We ran r2SCAN+rVV10 on monoclinic ordered Sb2Se1.5S1.5 (space group #11) and found that its ratio of bulk modulus to shear modulus is 1.90, its longitudinal elastic wave velocity (v_l) is 2.99 km/s, its transverse acoustic velocity is 1.66 km/s, its v_m is 1.85 km/s, its Debye temperature is 185 K and its κ_L,min is 0.40 W/(m·K).